{"compound": "amorphous Si60C40 at 2.417 g/cm³", "method": "r²SCAN+rVV10", "remark": "a learned potential made the glass; this method failed its lab check; its conductivities tend to be low", "Allen–Feldman thermal conductivity κAF at T = 600 K [W m-1 K-1]": 1.04}
{"compound": "Cu₅PS₄Cl₂", "space_group": "#38", "method": "r²SCAN shifted to the HSE06 gap", "refractive index n (λ → ∞)": 2.64, "high-frequency dielectric constant": 6.94, "refractive index at a wavelength of 589 nm": 2.86, "long-wavelength birefringence": 0.084, "birefringence at 589 nm": 0.166, "absorption threshold for vertical transitions at α = 1 μm⁻¹ [eV]": 2.71}
{"compound": "Y2RuCo3", "space_group": "R-3m", "method": "GGA-PBEsol", "near-Fermi-level density of states (DOS, window half-width ≈ 0.2 eV) [states/eV per atom]": 1.174, "spin polarisation of the electronic states near the Fermi level [%]": -34.29, "Voigt–Reuss–Hill shear modulus [GPa]": 41.50, "Hill Young's modulus EH [GPa]": 113.3, "elastic modulus C11 [GPa]": 194.3, "elastic modulus C12 [GPa]": 107.2}
{"compound": "LaIrF6", "space_group": "P-31c", "method": "r²SCAN shifted to the HSE06 gap", "absorption threshold for vertical transitions at α = 1 μm⁻¹ [eV]": 4.66, "computed absorption onset relative to the band gap [eV]": 0.03, "absorption threshold for vertical transitions at α = 10 μm⁻¹ [eV]": 5.48, "α at 589 nm (direct transitions only) [per μm]": 0.00, "η_max of an ideal 0.5 μm thick solar cell (direct transitions only) [%]": 0.0}